Zn3AgBa2Ge4 [P-4m2]; DFT (r2SCAN); zz component of the Ba electric-field-gradient tensor in its principal axis system: 2.62 ×10²¹ V/m²; EFG asymmetry parameter η at the Ba site: 0.96; Ba quadrupolar coupling magnitude: 15.0 MHz; maximum barium nuclear quadrupole resonance (NQR) frequency: 8.55 MHz; zz component of the Ag electric-field-gradient tensor in its principal axis system: -1.31 ×10²¹ V/m²; EFG asymmetry parameter η at the Ag site: 0.00
PaTl2CsI8 [P2/m]; r²SCAN+rVV10; zz component of the Pa electric-field-gradient tensor in its principal axis system: -8.17 ×10²¹ V/m²; EFG asymmetry parameter η at the Pa site: 0.63
MgRh2Cu [P4/mmm]; DFT (r2SCAN); zz component of the Cu electric-field-gradient tensor in its principal axis system: 0.02 ×10²¹ V/m²
VB2F8 [C2/c]; r²SCAN+U; zz component of the V electric-field-gradient tensor in its principal axis system: 0.41 ×10²¹ V/m²; EFG asymmetry parameter η at the V site: 0.38; V quadrupolar coupling magnitude: 0.521 MHz; maximum vanadium nuclear quadrupole resonance (NQR) frequency: 0.110 MHz; zz component of the B electric-field-gradient tensor in its principal axis system: -0.77 ×10²¹ V/m²; EFG asymmetry parameter η at the B site: 0.26
Ti2YKO6 [C2/c]; DFT (r2SCAN); zz component of the Ti electric-field-gradient tensor in its principal axis system: -3.53 ×10²¹ V/m²; EFG asymmetry parameter η at the Ti site: 0.28; Ti quadrupolar coupling magnitude: 21.1 MHz; maximum titanium nuclear quadrupole resonance (NQR) frequency: 4.49 MHz
C13H14N4OS [P21]; r²SCAN+rVV10; zz component of the O electric-field-gradient tensor in its principal axis system: -14.8 ×10²¹ V/m²; EFG asymmetry parameter η at the O site: 0.33; O quadrupolar coupling magnitude: 9.13 MHz; maximum oxygen nuclear quadrupole resonance (NQR) frequency: 2.68 MHz; zz component of the S electric-field-gradient tensor in its principal axis system: 15.8 ×10²¹ V/m²; EFG asymmetry parameter η at the S site: 0.43
CrFeCu2O4 [P-3m1]; r²SCAN+U; zz component of the Cr electric-field-gradient tensor in its principal axis system: 2.14 ×10²¹ V/m²; EFG asymmetry parameter η at the Cr site: 0.00; Cr quadrupolar coupling magnitude: 7.78 MHz; maximum chromium nuclear quadrupole resonance (NQR) frequency: 3.89 MHz
Nb4AuZnC2 [P-6m2]; DFT (r2SCAN); zz component of the Zn electric-field-gradient tensor in its principal axis system: -8.71 ×10²¹ V/m²; EFG asymmetry parameter η at the Zn site: 0.00; Zn quadrupolar coupling magnitude: 25.7 MHz; maximum zinc nuclear quadrupole resonance (NQR) frequency: 7.71 MHz; zz component of the C electric-field-gradient tensor in its principal axis system: 0.06 ×10²¹ V/m²; EFG asymmetry parameter η at the C site: 0.00
Ru3FeLa4As4O4 [P-42m]; DFT (r2SCAN); zz component of the As electric-field-gradient tensor in its principal axis system: -4.56 ×10²¹ V/m²; EFG asymmetry parameter η at the As site: 0.02; As quadrupolar coupling magnitude: 34.3 MHz; maximum arsenic nuclear quadrupole resonance (NQR) frequency: 17.1 MHz
YTiIr2Al [I-4m2]; DFT (r2SCAN); zz component of the Y electric-field-gradient tensor in its principal axis system: 6.68 ×10²¹ V/m²; EFG asymmetry parameter η at the Y site: 0.00; zz component of the Ti electric-field-gradient tensor in its principal axis system: 1.09 ×10²¹ V/m²; EFG asymmetry parameter η at the Ti site: 0.00; Ti quadrupolar coupling magnitude: 6.52 MHz; maximum titanium nuclear quadrupole resonance (NQR) frequency: 1.40 MHz
Bi2Sn2PtSe2 [C2/m]; r²SCAN+rVV10; zz component of the Se electric-field-gradient tensor in its principal axis system: -3.69 ×10²¹ V/m²; EFG asymmetry parameter η at the Se site: 0.39
CeLi2Cs3Br8 [P-3m1]; r²SCAN+U; zz component of the Li electric-field-gradient tensor in its principal axis system: -0.173 ×10²¹ V/m²; EFG asymmetry parameter η at the Li site: 0.00; Li quadrupolar coupling magnitude: 0.167 MHz; maximum lithium nuclear quadrupole resonance (NQR) frequency: 0.084 MHz
RuV6Ge [Pm-3]; DFT (r2SCAN); zz component of the V electric-field-gradient tensor in its principal axis system: -3.63 ×10²¹ V/m²; EFG asymmetry parameter η at the V site: 0.25; V quadrupolar coupling magnitude: 4.57 MHz; maximum vanadium nuclear quadrupole resonance (NQR) frequency: 0.972 MHz; zz component of the Ru electric-field-gradient tensor in its principal axis system: 0.00 ×10²¹ V/m²; zz component of the Ge electric-field-gradient tensor in its principal axis system: 0.00 ×10²¹ V/m²
SrCaGaSn [Amm2]; DFT (r2SCAN); zz component of the Sn electric-field-gradient tensor in its principal axis system: 7.35 ×10²¹ V/m²; EFG asymmetry parameter η at the Sn site: 0.59
Zn3Cu2Y [P6/mmm]; DFT (r2SCAN); zz component of the Zn electric-field-gradient tensor in its principal axis system: -3.28 ×10²¹ V/m²; EFG asymmetry parameter η at the Zn site: 0.74; Zn quadrupolar coupling magnitude: 9.68 MHz; maximum zinc nuclear quadrupole resonance (NQR) frequency: 2.67 MHz
Th6CCl15 [Im-3m]; r²SCAN+rVV10; zz component of the Th electric-field-gradient tensor in its principal axis system: -9.88 ×10²¹ V/m²; EFG asymmetry parameter η at the Th site: 0.00; Th quadrupolar coupling magnitude: 743 MHz; maximum thorium nuclear quadrupole resonance (NQR) frequency: 223 MHz; zz component of the C electric-field-gradient tensor in its principal axis system: 0.00 ×10²¹ V/m²
Sn3CuCa [Cmmm]; DFT (r2SCAN); zz component of the Ca electric-field-gradient tensor in its principal axis system: -0.53 ×10²¹ V/m²; EFG asymmetry parameter η at the Ca site: 0.32; Ca quadrupolar coupling magnitude: 0.528 MHz; maximum calcium nuclear quadrupole resonance (NQR) frequency: 0.112 MHz; zz component of the Cu electric-field-gradient tensor in its principal axis system: -1.89 ×10²¹ V/m²; EFG asymmetry parameter η at the Cu site: 0.35
PbLiRb2I5 [Cmc21]; r²SCAN+rVV10; zz component of the Li electric-field-gradient tensor in its principal axis system: 0.098 ×10²¹ V/m²; EFG asymmetry parameter η at the Li site: 0.35; Li quadrupolar coupling magnitude: 0.094 MHz; maximum lithium nuclear quadrupole resonance (NQR) frequency: 0.048 MHz; zz component of the Pb electric-field-gradient tensor in its principal axis system: -12.7 ×10²¹ V/m²; EFG asymmetry parameter η at the Pb site: 0.33
RuCoSr2O6 [C2/m]; r²SCAN+U; zz component of the Sr electric-field-gradient tensor in its principal axis system: -1.97 ×10²¹ V/m²; EFG asymmetry parameter η at the Sr site: 0.71; Sr quadrupolar coupling magnitude: 14.6 MHz; maximum strontium nuclear quadrupole resonance (NQR) frequency: 2.32 MHz; zz component of the Co electric-field-gradient tensor in its principal axis system: 11.9 ×10²¹ V/m²; EFG asymmetry parameter η at the Co site: 0.08
La2ZrN2S2 [I4/mmm]; DFT (r2SCAN); zz component of the La electric-field-gradient tensor in its principal axis system: -2.13 ×10²¹ V/m²; EFG asymmetry parameter η at the La site: 0.00; La quadrupolar coupling magnitude: 10.6 MHz; maximum lanthanum nuclear quadrupole resonance (NQR) frequency: 2.27 MHz; zz component of the Zr electric-field-gradient tensor in its principal axis system: 26.1 ×10²¹ V/m²; EFG asymmetry parameter η at the Zr site: 0.00
Sn6Ni6Ca [Immm]; DFT (r2SCAN); zz component of the Ca electric-field-gradient tensor in its principal axis system: -1.11 ×10²¹ V/m²; EFG asymmetry parameter η at the Ca site: 0.21; Ca quadrupolar coupling magnitude: 1.09 MHz; maximum calcium nuclear quadrupole resonance (NQR) frequency: 0.233 MHz
Pd4La2AsP3 [P-4m2]; DFT (r2SCAN); zz component of the La electric-field-gradient tensor in its principal axis system: -0.92 ×10²¹ V/m²; EFG asymmetry parameter η at the La site: 0.13; La quadrupolar coupling magnitude: 4.60 MHz; maximum lanthanum nuclear quadrupole resonance (NQR) frequency: 0.983 MHz; zz component of the As electric-field-gradient tensor in its principal axis system: -11.8 ×10²¹ V/m²; EFG asymmetry parameter η at the As site: 0.00
Mo2Sc [Fd-3m]; DFT (r2SCAN); zz component of the Sc electric-field-gradient tensor in its principal axis system: 0.00 ×10²¹ V/m²; zz component of the Mo electric-field-gradient tensor in its principal axis system: -2.19 ×10²¹ V/m²; EFG asymmetry parameter η at the Mo site: 0.00; Mo quadrupolar coupling magnitude: 1.17 MHz; maximum molybdenum nuclear quadrupole resonance (NQR) frequency: 0.350 MHz
CaSrBa2Sb2O [Immm]; r²SCAN+rVV10; zz component of the Sb electric-field-gradient tensor in its principal axis system: -4.16 ×10²¹ V/m²; EFG asymmetry parameter η at the Sb site: 0.55; Sb quadrupolar coupling magnitude: 54.6 MHz; maximum antimony nuclear quadrupole resonance (NQR) frequency: 15.6 MHz; zz component of the O electric-field-gradient tensor in its principal axis system: -2.50 ×10²¹ V/m²; EFG asymmetry parameter η at the O site: 0.23